L12 CrNi3 in Pm-3m was studied in r2SCAN, where its mean atomic volume equals 11.0 Å³ per atom.
ZrNb2O7 in P21/c was studied in r2SCAN+rVV10, where its mean atomic volume equals 11.8 Å³ per atom.
ordered Cd0.25Mg0.75S in R-3m was studied in HSE06, where its mean atomic volume equals 18.2 Å³ per atom.
Within PET-MAD-S 1.6 (machine-learned potential), ScGa2AlN4 in Cmmm (+3% biaxial strain in the (010) plane) is found to have a mean atomic volume of 9.9 Å³ per atom.